Calculated properties

Crystal, Symmetry, Theory, Average DOS within approximately ±0.2 eV of the Fermi level [states/eV per atom], ⟨vF⟩ [10⁵ m/s]
LaPd, Cmcm, HISS, 0.575, 5.810